Simulation summary

AgBS4O14 in P2_1/c, No. 14 was studied in DFT (r2SCAN), where its volume of the unit cell equals 1163 Å³ and its number of atoms in the cell equals 80.
Within r2SCAN+D3(BJ)-ATM, CaAu2In2 in I4/mmm, No. 139 is found to have a volume of the unit cell of 233.9 Å³ and a number of atoms in the cell of 10.
Within DFT-PBEsol, RhAl3 in Cmcm, No. 63 is found to have a volume of the unit cell of 242.0 Å³, a number of atoms in the cell of 16 and a volume per atom of 15.12 Å³.
Within r2SCAN+rVV10, KTa2NbO8 in Cmcm, No. 63 is found to have a volume of the unit cell of 715.2 Å³ and a number of atoms in the cell of 48.
AlB2-type CrB2 in P6/mmm was studied in optB86b-vdW, where its volume of the unit cell (Z = 1) equals 22.92 Å³.
chalcopyrite (CuFeS2) was studied in N12 (remark: not the ground state; doubtful), where its volume of the unit cell (16 atoms) equals 255.7 Å³.
Within DFT (r2SCAN), Cu2ZnGa2Te5 in C2 is found to have a volume of the unit cell of 552.0 Å³ and a number of formula units Z of 2.
RhPd6Au in P4/mmm, No. 123 was studied in DFT (r2SCAN), where its volume of the unit cell equals 121.5 Å³, its number of atoms in the cell equals 8 and its volume per atom equals 15.19 Å³.
Sr23LuZr4O32 in Cmmm, No. 65 was studied in DFT (r2SCAN), where its volume of the unit cell equals 2066 Å³, its number of atoms in the cell equals 120 and its volume per atom equals 17.22 Å³.
PbTl2Se2O8 in R-3m, No. 166 was studied in DFT-PBEsol, where its volume of the unit cell (hexagonal axes, Z = 3) equals 633.6 Å³.
brownmillerite-type Ca2Co2O5 in Ima2, No. 46 was studied in r2SCAN+U, where its volume of the unit cell (36 atoms) equals 427.7 Å³ and its volume per atom equals 11.88 Å³.
Mg2Al2Se5 in P-3m1, No. 164 was studied in HSE06+D3, where its volume of the unit cell equals 208.0 Å³ and its number of formula units Z equals 1.
Within PBE+U, NaMn2Si3O9 in P-1, No. 2 is found to have a volume of the unit cell (30 atoms) of 353.1 Å³ and a volume per atom of 11.77 Å³.
Within DFT (r2SCAN), LiEuBS3 in Pnma, No. 62 is found to have a volume of the unit cell of 463.7 Å³ and a number of formula units Z of 4.
Li2VO2(PO4) in Pna2_1, No. 33 was studied in r2SCAN+U, where its volume of the unit cell (40 atoms) equals 406.0 Å³.
Si2O3 in R-3c, No. 167 was studied in DFT (r2SCAN), where its volume of the unit cell (hexagonal axes, Z = 6) equals 457.8 Å³ and its volume per atom equals 15.26 Å³.
Within r2SCAN+rVV10, Nb2Te2Se in C2/m is found to have a volume of the unit cell of 460.6 Å³ and a number of atoms in the cell of 20.
In2Sn3Te4 in P-3m1 was studied in DFT (r2SCAN), where its volume of the unit cell equals 288.9 Å³ and its number of atoms in the cell equals 9.
Within DFT (LDA), ordered ZrTe0.25Se0.75 in I4mm, No. 107 is found to have a volume of the unit cell of 330.3 Å³, a number of atoms in the cell of 16 and a volume per atom of 20.64 Å³.
Sr3MgO4 in Amm2, No. 38 was studied in DFT (r2SCAN), where its volume of the unit cell equals 258.4 Å³ and its number of atoms in the cell equals 16.
AlB2-type TiB2 in P6/mmm was studied in hybrid DFT (HSE06), where its volume of the unit cell (3 atoms) equals 25.18 Å³.
D019 WCo3 was studied in PET-OMat-S (machine-learned potential), where its volume of the unit cell (8 atoms) equals 92.18 Å³.
Within DFT (LDA), ordered Hf0.75Ti0.25H2 in I4/mmm, No. 139 is found to have a volume of the unit cell of 191.0 Å³ and a number of atoms in the cell of 24.
ordered CdSe0.75S0.25 in P-43m, No. 215 was studied in DFT-PBEsol, where its volume of the unit cell (8 atoms) equals 218.7 Å³ and its volume per atom equals 27.34 Å³.